Calculated properties

r2SCAN predicts that Ti3Mo3Si2B in #189 has a unit cell volume of 127.1 Å³, a number of atoms in the cell of 9 and a volume per atom of 14.12 Å³.
optB88-vdW predicts that Al2S2Se in Immm has a volume of the unit cell of 195.5 Å³ and a number of atoms in the cell of 10.
PBEsol predicts that DyAgSn in #186 has a unit-cell volume (6 atoms) of 136.7 Å³.
PBE+D3(BJ) predicts that Bi2SSeTe in #11 has a cell volume V of 290.6 Å³ and a number of formula units Z of 2.
LAK gives BeCd3Te4 in #121 a unit cell volume (16 atoms) of 533.6 Å³.
r²SCAN+D3(BJ) predicts that ZnN6 in #14 has a cell volume V of 376.9 Å³, a number of atoms in the cell of 28 and a volume per atom of 13.46 Å³.
PET-MAD-S 1.6 (machine-learned potential) gives BaZn2Si in #194 a unit cell volume of 186.9 Å³ and a number of atoms in the cell of 8.
r2SCAN gives BiRhIrO6 in P42nm a volume of the unit cell (Z = 2) of 214.2 Å³.
r²SCAN-L predicts that Sc3GeSe2 in #71 has a unit cell volume of 247.3 Å³ and a number of atoms in the cell of 12.
LDA predicts that MgC2 in #136 has a cell volume (6 atoms) of 73.17 Å³.
HSE06+D3 gives TaTe7S16 in #166 a conventional cell volume (hexagonal axes) of 1667 Å³ and a number of formula units Z of 3.
HSE06 predicts that Li3ClF6 in #8 has a unit cell volume of 227.4 Å³ and a number of formula units Z of 2.